Simulation summary

r2SCAN+rVV10 predicts that tetragonal InSbSi2 (I-42d) has a cell volume V of 433.8 Å³, a number of formula units Z of 4 and a volume per atom of 27.11 Å³.
PBE predicts that Mo2C (Pnnm) has a cell volume V of 74.94 Å³ and a number of atoms in the cell of 6.